DFT-LDA gives LaNiAs (space group I41md, tetragonal) an average DOS within approximately ±0.2 eV of the Fermi level of 0.536 states/eV per atom.

optB88-vdW gives La2Sb2Te3 (space group R-3m, rhombohedral) an average DOS within approximately ±0.2 eV of the Fermi level of 0.883 states/eV per atom.

hybrid DFT (HSE06) gives ZrAsSe (space group Immm, orthorhombic) an average DOS within approximately ±0.2 eV of the Fermi level of 0.122 states/eV per atom.

DFT (r2SCAN) gives Rh7Ag (space group Fm-3m, cubic) (-2.4% biaxial strain in the (001) plane) an average DOS within approximately ±0.2 eV of the Fermi level of 1.408 states/eV per atom, an elastic strain energy of 18.93 meV/atom and an average in-plane stress (tensile positive) of -9.274 GPa.

HSEsol gives La3LuBiSb3 (space group Amm2, orthorhombic) an average DOS within approximately ±0.2 eV of the Fermi level of 0.080 states/eV per atom.

hybrid DFT (HSE06) gives AuZn2Al6 (space group P-62m, hexagonal) (on the lattice of NiZn2Al6) an average DOS within approximately ±0.2 eV of the Fermi level of 0.225 states/eV per atom.

DFT (r2SCAN) gives Ru3PtAl4 (space group R-3m, rhombohedral) (-1.5% biaxial strain in the (0001) plane) an average DOS within approximately ±0.2 eV of the Fermi level of 0.290 states/eV per atom, an elastic strain energy of 8.656 meV/atom and an average in-plane stress (tensile positive) of -6.940 GPa.

DFT (PBEsol) predicts that TiAuAl (space group P-6m2) has an average DOS within approximately ±0.2 eV of the Fermi level of 0.810 states/eV per atom, a mean Fermi velocity ⟨vF⟩ of 2.991 10⁵ m/s, a Voigt–Reuss–Hill shear modulus of 66.68 GPa, an E_Hill of 172.9 GPa, a c11 of 261.2 GPa and a c12 of 126.8 GPa.

DFT (PBEsol) predicts that the (110) face of CaIrP (space group I41md, tetragonal) (11.7 Å film) has an average DOS within approximately ±0.2 eV of the Fermi level of 0.358 states/eV per atom.

HISS gives NbFeIrAl (space group F-43m) (remark: doubtful: the run may have ended in a false, metastable or unconverged electronic or spin state) an average DOS within approximately ±0.2 eV of the Fermi level of 0.228 states/eV per atom, a spin polarisation near the Fermi level of 88.29 % and a largest single-site spin moment (m_max) of 1.741 μ_B.

WC predicts that Ti2V2C3 (space group R3m) (+1% biaxial strain in the (0001) plane) has an average DOS within approximately ±0.2 eV of the Fermi level of 0.513 states/eV per atom.

DFT (r2SCAN) gives Cu2SnSb2 (space group R-3m, rhombohedral) an average DOS within approximately ±0.2 eV of the Fermi level of 0.472 states/eV per atom.

hybrid DFT (HSE06) gives the (11-20) face of Bi2SbTe (space group R-3m, rhombohedral) (6.9 Å film) an average DOS within approximately ±0.2 eV of the Fermi level of 0.435 states/eV per atom.

DFT (r2SCAN) predicts that bismuth cobaltate (space group R3m, rhombohedral) has an average DOS within approximately ±0.2 eV of the Fermi level of 0.621 states/eV per atom, a spin polarisation near the Fermi level of -62.64 % and a largest single-site spin moment (m_max) of 2.087 μ_B. When BiCoO3 (tetragonal, P4mm) is measured, the ordered moment is 2.93 μB (for Co, 300 K).

hybrid DFT (HSE06) predicts that EuInAlGe2 (space group P3m1) (remark: doubtful) has an average DOS within approximately ±0.2 eV of the Fermi level of 0.077 states/eV per atom.

DFT-LDA gives MgAgSn2 (space group P4/mmm, tetragonal) an average DOS within approximately ±0.2 eV of the Fermi level of 0.368 states/eV per atom and a mean Fermi velocity ⟨vF⟩ of 10.16 10⁵ m/s.

optPBE-vdW gives CaIr3B (space group Pm-3m, cubic) an average DOS within approximately ±0.2 eV of the Fermi level of 0.432 states/eV per atom.

HLE17 predicts that GdSi (space group Pnma) has an average DOS within approximately ±0.2 eV of the Fermi level of 1.881 states/eV per atom, a spin polarisation near the Fermi level of -76.60 % and a largest single-site spin moment (m_max) of 6.696 μ_B.

MS-PBEl predicts that HfTe (space group P-6m2, hexagonal) has an average DOS within approximately ±0.2 eV of the Fermi level of 0.117 states/eV per atom.

DFT (r2SCAN) gives PuPt2Si2 (space group P4/nmm, tetragonal) (+1% biaxial strain in the (001) plane) (remark: not the ground state) an average DOS within approximately ±0.2 eV of the Fermi level of 0.668 states/eV per atom, a spin polarisation near the Fermi level of 37.74 %, a largest single-site spin moment (m_max) of 4.975 μ_B, an elastic strain energy of 1.868 meV/atom and an average in-plane stress (tensile positive) of 1.762 GPa.

hybrid DFT (HSE06) gives CdPtSn (space group F-43m, cubic) an average DOS within approximately ±0.2 eV of the Fermi level of 0.343 states/eV per atom, a mean Fermi velocity ⟨vF⟩ of 12.46 10⁵ m/s, a Voigt–Reuss–Hill shear modulus of 26.82 GPa, an E_Hill of 74.17 GPa, a c11 of 138.9 GPa and a c12 of 88.91 GPa.

DFT (PBEsol) predicts that Hf2AlN (space group P63/mmc, hexagonal) (on the lattice of Ti2AlN) has an average DOS within approximately ±0.2 eV of the Fermi level of 0.322 states/eV per atom.

DFT (PBEsol) gives La2Au2CuPt3 (space group Cm, monoclinic) (-1.2% biaxial strain in the (001) plane) (remark: doubtful) an average DOS within approximately ±0.2 eV of the Fermi level of 0.365 states/eV per atom.

DFT (PBEsol) gives HfPtNiIn (space group F-43m, cubic) an average DOS within approximately ±0.2 eV of the Fermi level of 0.628 states/eV per atom, a mean Fermi velocity ⟨vF⟩ of 4.539 10⁵ m/s, a Voigt–Reuss–Hill shear modulus of 39.44 GPa, an E_Hill of 110.1 GPa, a c11 of 195.3 GPa and a c12 of 166.4 GPa.